r2SCAN+rVV10 predicts that ilmenite sodium bismuthate has a magnetization M of 0.0 Bohr magnetons per atom.
DFT-r2SCAN predicts that Ba2AlSn2 intermetallic (C2/m) has a C_abs/V of a small sphere in water (400–700 nm) of 16 μm²/μm³ and a C_abs/V of a small sphere in water (700–1350 nm) of 6.6 μm²/μm³.
r2SCAN+rVV10 predicts that AcSI (R-3m) (at 300 K) has a 50% thermal conductivity accumulation frequency at 100 nm grain size of 42 cm⁻¹ and a 90% thermal conductivity accumulation frequency at 100 nm grain size of 95 cm⁻¹.
DFT-r2SCAN predicts that protactinium plutonium oxide (PaPu6O12) (R-3) has a Pu spin moment magnitude (with SOC) of 4.05 μ_B and a total spin mag. moment incl. SO coupling of 28.12 μB per formula unit.
r2SCAN+rVV10 predicts that a film of cubic NdSe(100) on cubic Sc2O3(100) (remark: this method failed a lab check: work of separation) has an ideal work of separation (W_sep) of 1.49 J m-2.
PET-OMAD-S (machine-learned potential) gives P9Se4S2 (P-1) a ΔEf of 0.0 eV/atom.
r2SCAN+rVV10 gives a film of cubic Th(100) on hexagonal BN(0001) (remark: this method failed a lab check: work of separation) an ideal work of separation (W_sep) of 0.35 J m-2.
DFT-r2SCAN gives La6YIn2 intermetallic (C2/m) an elastic constant C46 of -1.0 GPa.
r2SCAN+U+rVV10 gives BaMnGe2Cl8 (P-1) an atomic volume of 27 Å³ per atom.
r2SCAN+U gives FeSbO4 (Cmmm) a compression modulus of 203 GPa.
DFT-r2SCAN gives Rh4AuIn3 intermetallic (P4/mmm) an atomic volume of 16 Å³ per atom.
DFT-r2SCAN predicts that lanthanum gallium antimonide (La4GaSb) (C2/c) has a nearest-neighbour spacing d(Ga–Ga) of 3.15 Å, a nearest-neighbour spacing d(La–La) of 3.18 Å, a dNN(La–Ga) of 3.21 Å and a dNN(La–Sb) of 3.32 Å.
DFT-r2SCAN gives Sc2Zr3Ru2 (C2/m) a Bader partial charge averaged over Sc sites of 1.33 e, a Bader partial charge averaged over Zr sites of 0.77 e and a Bader partial charge averaged over Ru sites of -2.48 e.
DFT-r2SCAN gives ordered Ga0.25Al0.75N (P-43m) (at 5 GPa) a min. optical phonon freq. at Γ (imag. as negative) of 253.5 cm⁻¹, a lattice thermal conductivity (κxx + κyy + κzz)/3 at room temperature of 146.6 W/mK and a direction-averaged lattice contribution to the thermal conductivity at room temperature with every element isotopically pure of 155.4 W/mK.
r2SCAN with HSE06 band edges gives Ba_K in KNaLaNbO5 (P4/nmm) (remark: further charges may be stable) a zero-phonon line (ZPL) for hole capture at q = 0 of 4.10 eV, an E_rel (h⁺ capture at q = 0) of 1.14 eV, a mean energy of the phonons coupled to hole capture by a centre of charge 0 of 69 meV, a lower bound on the HR factor for hole capture at charge 0 of 16.5 and a luminescence peak if a centre of charge 0 captures a hole radiatively of 2.96 eV.
r2SCAN+rVV10 predicts that NaCl-type dysprosium antimonide has a Drude plasma energy ħΩ_p of 2.48 eV, an rms band velocity at the Fermi level of 7.77 ×10⁵ m/s and a product of resistivity and mean free path of 63.4 ×10⁻¹⁶ Ω m².